Computed values

P (P-3m1) by r2SCAN+rVV10 => isochoric molar heat capacity at 50 K 4.0 J/(mol K), isochoric molar heat capacity at 100 K 9.6 J/(mol K), isochoric molar heat capacity at 200 K 17.3 J/(mol K), isochoric molar heat capacity at 298 K 20.8 J/(mol K), isochoric molar heat capacity at 600 K 23.8 J/(mol K), isochoric molar heat capacity at 1000 K 24.5 J/(mol K) [lab value: P (α, white, I-43m): heat capacity = 5.7 cal/(mol K) (298 K)]
ZnHgSe2 (P-4m2) by r2SCAN+rVV10 => isochoric molar heat capacity at 50 K 43.2 J/(mol K), isochoric molar heat capacity at 100 K 73.2 J/(mol K), isochoric molar heat capacity at 200 K 91.6 J/(mol K), isochoric molar heat capacity at 298 K 96.0 J/(mol K), isochoric molar heat capacity at 600 K 98.8 J/(mol K), isochoric molar heat capacity at 1000 K 99.6 J/(mol K)
Al16Ir7Zr6 (Fm-3m) by r2SCAN meta-GGA => isochoric molar heat capacity at 50 K 145 J/(mol K), isochoric molar heat capacity at 100 K 357 J/(mol K), isochoric molar heat capacity at 200 K 571 J/(mol K), isochoric molar heat capacity at 298 K 647 J/(mol K), isochoric molar heat capacity at 600 K 702 J/(mol K), isochoric molar heat capacity at 1000 K 716 J/(mol K)
NiYSi3 (Cmmm) by r2SCAN meta-GGA => isochoric molar heat capacity at 50 K 17.0 J/(mol K), isochoric molar heat capacity at 100 K 54.5 J/(mol K), isochoric molar heat capacity at 200 K 94.0 J/(mol K), isochoric molar heat capacity at 298 K 109.0 J/(mol K), isochoric molar heat capacity at 600 K 120.5 J/(mol K), isochoric molar heat capacity at 1000 K 123.0 J/(mol K)